* triclinic Mg1 O10 V4 [P$\bar{1}$]: r²SCAN+U unit cell volume 208.7 Å³, number of formula units Z 1
* tetragonal Al1 N2 Y1 [P4/mmm]: PBE volume of the conventional unit cell 48.98 Å³, number of atoms in the cell 4, volume per atom 12.25 Å³
* rhombohedral C2 Mo3 N2 Ta1 [R$\bar{3}$m]: r2SCAN unit-cell volume (hexagonal axes, Z = 3) 252.3 Å³, volume per atom 10.51 Å³
* monoclinic Co1 Ni1 Ru2 Si8 [C2/m]: r2SCAN volume of the unit cell (Z = 2) 329.0 Å³, volume per atom 13.71 Å³